Calculated properties

## Ho2CuGe4O12 [P-1], at 300 K
r2SCAN meta-GGA results
κL,a: 3.9 W/(m·K)
lattice thermal conductivity along the b axis: 4.0 W/(m·K)
lattice thermal conductivity along [001]: 3.8 W/(m·K)